Calculated properties

| formula | symmetry | case | functional | remark | result | measured |
|---|---|---|---|---|---|---|
| U2Co2Sn | P4/mbm | - | r²SCAN | - | mean imaginary part of the interband dielectric function from 800 to 2500 nm 46 | - |
| an amorphous solid of 40.0% P2O5, 20.0% Al2O3, 35.0% Na2O, 5.0% K2O by moles | - | - | r²SCAN+rVV10 | a learned potential made the glass; this method failed its lab check; its conductivities tend to be low | diffuson thermal conductivity (Allen-Feldman) at 300 K 0.648 W/m-K; heat diffusivity at 300 K 0.313 mm²/s | - |
| PtSe6SnTi | P3m1 | - | r²SCAN+rVV10 | - | ΔEf -0.71 eV per atom | - |
| Ca6N3Br2F | P-3m1 | - | r²SCAN | - | distance to the convex hull 10 meV per atom; E_coh per atom 4.37 eV per atom; ρ_calc 3.43 g/cm³ | - |
| Im-3m Mo(110) on C2/m Ga2O3(100) | - | - | r²SCAN+rVV10 with HSE06 band edges | this method failed a lab check: a barrier's change between two metals on one substrate | n-SBH 0.149 eV; p-SBH 4.02 eV | - |
| Ba2Br5 | Ibam | ε_biax = -1.5% in the (001) plane | HSE12s | - | energy difference ΔE with respect to the unstrained lattice 2.544 meV per atom; mean in-plane stress (negative in compression) -0.857 GPa | - |
| C3KN3O4 | C2/m | valence-band holes | HSE06 with spin–orbit coupling | - | S (600 K, doping 1e+18 cm⁻³) 607 μV/K; S (600 K, doping 1e+19 cm⁻³) 410 μV/K; S (600 K, doping 1e+20 cm⁻³) 219 μV/K; S (600 K, doping 1e+21 cm⁻³) 71 μV/K | - |
| L12 Pt3Pb | Pm-3m | - | r²SCAN with spin–orbit coupling | The undoped crystal's own electrons and holes change the coefficient by 10 μV/K or more up to 10²¹ per cm³ at 300 K, up to 10²¹ at 600 K and up to 10²¹ at 900 K, and the second set's often at heavier doping and lower temperature too. Those values hang on the overlap, and on giving electrons and holes the same relaxation time. HSE06 gives these bands no gap | ratio of electrical conductivity to relaxation time at 300 K without doping 56 ×10¹⁸ per Ω m s; ratio of electrical conductivity to relaxation time at 600 K without doping 61 ×10¹⁸ per Ω m s; ratio of electrical conductivity to relaxation time at 900 K without doping 70 ×10¹⁸ per Ω m s | - |
| BaGaIrZn2 | P4/mmm | - | r²SCAN | - | bulk modulus B0 81 GPa | - |
| LiVCoAl | F-43m | -1.2% biaxial strain in the (001) plane | vdW-DF-cx | - | mean atomic volume 11.6 Å³/atom | - |
| samarium tantalum oxynitride (SmTaON2) | Pnma | (121) surface | r²SCAN+rVV10 | 4f levels left out | VBM depth below vacuum 5.36 eV | - |
| rubidium magnesium iodide (RbMgI3) | Pnma | - | r²SCAN+rVV10 | - | mean atomic volume 37.0 Å³/atom | - |
| HfRh5Ti2 | Pbam | - | r²SCAN | - | mean atomic volume 15.0 Å³/atom | - |
| N4Nb2WZr | P3m1 | - | rVV10 | - | mean atomic volume 11.3 Å³/atom | - |
| C2ReY2 | Pnma | - | r²SCAN | - | unscreened Drude plasma energy 2.61 eV; lowest unscreened intraband plasma energy over electric-field directions 2.20 eV; solar absorptance αs (opaque) 55 %; daylight transmission at 10 nm thickness 34 %; mean imaginary part of the interband dielectric function from 800 to 2500 nm 17 | - |
| CF2ScY | P3m1 | - | r²SCAN | - | bulk modulus B0 126 GPa | - |
| bismuth tungstate (Bi2WO6) | Aea2 | electrons in the conduction band | HSE06 with spin–orbit coupling | - | S (900 K, doping 1e+18 cm⁻³) -669 μV/K; S (900 K, doping 1e+19 cm⁻³) -471 μV/K; S (900 K, doping 1e+20 cm⁻³) -274 μV/K; S (900 K, doping 1e+21 cm⁻³) -93 μV/K | - |
| ordered Mg0.75Zn0.25O | Pm-3m | - | r²SCAN | - | mean atomic volume 9.4 Å³/atom | - |
| Cl2FRb(110) slab | P4/mmm | 8.4 Å thick film | GGA-PBEsol | - | surface energy per unit area 0.09 J/m^2 | - |
| KBeH3 | P21/c | - | r²SCAN | - | E(VB) − E(VB−1) 0.66 eV | - |
| ordered Ga0.4Al0.6P | Cm | [100] axis strained by +1.5%, remaining dimensions unchanged | GGA-PBEsol | - | median optical transition energy 4.487 eV; energy difference ΔE with respect to the unstrained lattice 2.250 meV per atom; uniaxial stress σ (positive in tension) 2.445 GPa | - |
| Ca3Pt3Zn | Cmcm | - | r²SCAN | - | mean atoms-in-molecules (AIM) basin volume for Ca 14.0 Å3; mean atoms-in-molecules (AIM) basin volume for Pt 30.7 Å3; mean atoms-in-molecules (AIM) basin volume for Zn 17.6 Å3 | - |
| zinc-blende indium arsenide | - | - | r²SCAN+D4 | - | long-wavelength transverse optical (TO) phonon frequency 213 1/cm | zone-centre TO phonon = 217 cm⁻¹ (300 K) |
| Mo4Sc2Si5 | Ibam | - | r²SCAN | - | mean imaginary part of the interband dielectric function from 800 to 2500 nm 25 | - |